First-principles data

the lithium manganese germanide LiMn2Ge [#216] was studied in r2SCAN meta-GGA, where its cell volume equals 217.3 Å³ and its number of atoms in the cell equals 16.

Within PET-OMat-S (machine-learned potential), intermetallic BaAg3In [#107] is found to have a unit-cell volume (Z = 2) of 270.6 Å³ and a volume per atom of 27.06 Å³.

the nickel vanadium telluride NiVTe2 [#53] was studied in r2SCAN meta-GGA, where its cell volume equals 369.0 Å³ and its number of atoms in the cell equals 16.

the lead neptunium fluoride PbNpF6 [#225] was studied in r2SCAN meta-GGA, where its volume of the conventional unit cell (Z = 4) equals 789.4 Å³ and its volume per atom equals 24.67 Å³.

TiHf2Ga [P4/mmm] was studied in PET-OMat-S (machine-learned potential), where its unit-cell volume equals 75.23 Å³ and its number of formula units Z equals 1.

Ga2CuRh2MnTi2 [#115] was studied in r2SCAN meta-GGA, where its cell volume equals 107.6 Å³ and its number of formula units Z equals 1.

Within AM05, CaZnSi2 [R-3m] is found to have a unit-cell volume (hexagonal axes) of 230.4 Å³, a number of atoms in the cell of 12 and a volume per atom of 19.20 Å³.

V4SiC2P [P-6m2] was studied in r2SCAN meta-GGA, where its volume of the conventional unit cell equals 89.04 Å³, its number of formula units Z equals 1 and its volume per atom equals 11.13 Å³.